Simulation summary

r²SCAN+rVV10 gives Np-237 Mossbauer data on BiNa₃Np₂Se₆ (C2/m) an isomer shift against NpAl2 (Np) of 24 mm/s.
r²SCAN+rVV10 predicts that the 237Np Mössbauer spectrum of KNpCl6 (R-3) has an isomer shift against NpAl2 (Np) of -27 mm/s.
r²SCAN predicts that Np-237 Mossbauer data on La₃NpO₈ (Cmcm) has an isomer shift against NpAl2 (Np) of -85 mm/s, a quadrupole coupling (Np) of -20.47 mm/s, a field gradient Vzz (Np) of -10.5 ×10²¹ V/m² and a field gradient's asymmetry (Np) of 0.30.
r²SCAN predicts that the 237Np Mössbauer spectrum of Li3NpTi2Se6 (C2/m) has an isomer shift against NpAl2 (Np) of 14 mm/s.